Computed values

formula & symmetry & theory & result \\
\hline
Zr$_{2}$AuC (zirconium gold carbide) & No. 194 & r2SCAN, harmonic & upper-to-lower edge frequency ratio of the lowest phonon band gap (r2SCAN, 1 if no gap) 1.88; r2SCAN ZPE 43.2 meV per atom; vibrational entropy S$_{vib}$ at 298 K (r2SCAN) 124.0 J/(mol K) \\
KNpMoO$_{6}$ (potassium neptunium molybdenum oxide) & No. 163 & r²SCAN & energy above the ground-state hull 144 meV per atom; cohesion energy 5.62 eV/atom; DOS(E$_{F}$) 0.10 per eV per atom; bare electronic specific heat coefficient γ 2.07 mJ/(mol K²); mass per unit volume 5.20 g/cm³; ΔH$_{f}$ (incl. SOC) -2.548 eV/atom \\
AgSnSeS & No. 99 & r2SCAN+rVV10 & energy above the ground-state hull 102 meV per atom; cohesion energy 3.38 eV/atom; DOS(E$_{F}$) 0.30 per eV per atom; bare electronic specific heat coefficient γ 2.88 mJ/(mol K²); mass per unit volume 6.13 g/cm³; ΔH$_{f}$ (incl. SOC) -0.267 eV/atom \\
ordered Sn$_{0.5}$Ge$_{0.25}$Si$_{0.25}$O$_{2}$ & No. 12 & PBEsol & frequency of the lowest Γ-point optical mode (negative values denote imaginary frequencies) 121.3 cm⁻¹; orientationally averaged electronic relative permittivity ε$_{r}$,∞ 4.350; average linear CTE at 300 K 4.577 ppm/K; Grüneisen parameter at 300 K 1.075; C$_{p}$(300 K) 53.16 J/(mol K); entropy at 298.15 K 45.51 J/(mol K) \\
Tl4AgSn3Br12 & Im-3m & r2SCAN+rVV10 & energy above the ground-state hull 110 meV per atom; cohesion energy 2.79 eV/atom; DOS(E$_{F}$) 0.18 per eV per atom; bare electronic specific heat coefficient γ 8.2 mJ/(mol K²); mass per unit volume 5.38 g/cm³; ΔH$_{f}$ (incl. SOC) -0.702 eV/atom \\
Ca$_{2}$Pd intermetallic & No. 140 & r²SCAN & energy above the ground-state hull 33 meV per atom; cohesion energy 3.26 eV/atom; DOS(E$_{F}$) 0.57 per eV per atom; bare electronic specific heat coefficient γ 4.05 mJ/(mol K²); mass per unit volume 3.77 g/cm³ \\
Pt15ZnSn4 & P4/mmm & r²SCAN & energy above the ground-state hull 0.0 meV per atom; cohesion energy 5.38 eV/atom; DOS(E$_{F}$) 0.43 per eV per atom; bare electronic specific heat coefficient γ 20.0 mJ/(mol K²); mass per unit volume 18 g/cm³; ΔH$_{f}$ (incl. SOC) -0.360 eV/atom \\
Ni(BrO$_{3}$)$_{2}$ & No. 4 & harmonic phonons (r2SCAN+U, with PBEsol+U's Born charges) & upper limit over lower limit of the lowest-frequency gap in the r2SCAN+U phonon spectrum (set to 1 without a gap) 1.18; r2SCAN+U ZPE 66.2 meV per atom; vibrational contribution to the entropy at T = 298 K from r2SCAN with a Hubbard U correction 200.7 J/(mol K); C$_{V}$ at 298 K (harmonic, r²SCAN+U) 171.0 J/(mol K) \\
Sr$_{2}$Pd$_{3}$Pt intermetallic & No. 166 & r²SCAN & energy above the ground-state hull 0.0 meV per atom; cohesion energy 4.33 eV/atom; DOS(E$_{F}$) 0.48 per eV per atom; bare electronic specific heat coefficient γ 6.78 mJ/(mol K²); mass per unit volume 9.49 g/cm³; ΔH$_{f}$ (incl. SOC) -0.724 eV/atom \\
YCo4Sn & Cmmm & PBEsol+DMFT & Sommerfeld constant 102.90 mJ/(mol K²) \\
LaMg$_{6}$Sn$_{6}$ intermetallic & No. 71 & r²SCAN & energy above the ground-state hull 108 meV per atom; cohesion energy 2.84 eV/atom; DOS(E$_{F}$) 0.34 per eV per atom; bare electronic specific heat coefficient γ 10.4 mJ/(mol K²); mass per unit volume 5.10 g/cm³; ΔH$_{f}$ (incl. SOC) -0.246 eV/atom \\
YPd4Zn3 & R-3m & r²SCAN & energy above the ground-state hull 62 meV per atom; cohesion energy 3.76 eV/atom; DOS(E$_{F}$) 0.41 per eV per atom; bare electronic specific heat coefficient γ 7.76 mJ/(mol K²); mass per unit volume 9.22 g/cm³ \\